r2SCAN+rVV10 predicts that orthorhombic Sm3AlO6 (samarium aluminum oxide) [Cmc21] has a cell volume V of 555.6 Å³ and a number of formula units Z of 4.

DFT-PBEsol gives trigonal Sr3Al3Si2SbO14 [P321] a cell volume V of 292.3 Å³ and a number of formula units Z of 1.

PET-OMat-S (machine-learned potential) predicts that trigonal MgHg3S4 (magnesium mercury sulfide) [P3m1] has a cell volume V of 207.9 Å³ and a number of formula units Z of 1.

SevenNet-l3i5 (machine-learned potential) predicts that orthorhombic SnSiO4 [C2221] has a cell volume V of 420.1 Å³ and a number of formula units Z of 4.

SevenNet-0 (machine-learned potential) gives tetragonal intermetallic Mg2Au3Bi [P4/mmm] a cell volume V of 122.2 Å³ and a number of formula units Z of 1.

r2SCAN+D3(BJ) gives triclinic ZnAl2SnN4 (zinc aluminum tin nitride) [P1] a cell volume V (16 atoms) of 188.0 Å³.

mBEEF predicts that ZnSiPSb [I212121] has a cell volume V (Z = 4) of 367.2 Å³.

DFT-r2SCAN gives Sc5Ga4Al [P4/mmm] a cell volume V of 187.2 Å³, a number of formula units Z of 1 and a volume per atom of 18.72 Å³.